Computed values

formula  symmetry  method  result
NiAs-type PtSn  P6₃/mmc, no. 194  GGA-PBE  unit cell volume (Z = 2) 83.53 Å³
PmTeCl  P4/nmm, no. 129  r2SCAN+rVV10  unit cell volume 159.8 Å³; number of formula units Z 2
orthorhombic Bi₂WO₆  Pca2₁, no. 29  rVV10  unit cell volume (Z = 4) 512.6 Å³
Ce₂HfO₆  I4/mmm, no. 139  MACE-MPA-0 (machine-learned potential)  unit cell volume (Z = 2) 227.7 Å³
Ni  Fm3̄m, no. 225  r²SCAN  unit cell volume (4 atoms) 42.11 Å³
In2Al5As4Bi3  R3m  HSE  unit cell volume (hexagonal axes, Z = 3) 1183 Å³
Ta₈CoTe  C2/m, no. 12  r2SCAN+rVV10  unit cell volume 749.6 Å³; number of atoms in the cell 40; volume per atom 18.74 Å³
Cs3Cl2Br  Immm  vdW-DF-cx  unit cell volume (12 atoms) 523.8 Å³; volume per atom 43.65 Å³
Y₂PdZnAl₄  Amm2, no. 38  PET-OMat-S (machine-learned potential)  unit cell volume (16 atoms) 305.4 Å³; volume per atom 19.09 Å³
ZrCoGe  Pnma, no. 62  GGA-PBEsol  unit cell volume 180.4 Å³; number of atoms in the cell 12
In  R-3m  GGA-PBE  unit cell volume (hexagonal axes, 3 atoms) 83.82 Å³
HfZrO₄  Cmmm, no. 65  r²SCAN  unit cell volume (12 atoms) 151.7 Å³